DFT results

compound	space group	method	result
YSc2Al2Sb5	R3m	MACE-MPA-0 (machine-learned potential)	unit cell volume (hexagonal axes) 771.3 Å³; number of atoms in the cell 30
CaCoAgSi2	I-4m2, No. 119	DFT-r2SCAN	unit-cell volume (10 atoms) 171.0 Å³
FeGa2Se4	I-4, No. 82	DFT-PBEsol	unit-cell volume 326.7 Å³; number of formula units Z 2
CaIrO3-type Ga2O3	Cmcm	DFT-r2SCAN	cell volume V (20 atoms) 185.4 Å³; volume per atom 9.271 Å³